Calculated properties

PdGaSn (space group F-43m); r²SCAN; cell volume: 239.0 Å³; number of atoms in the cell: 12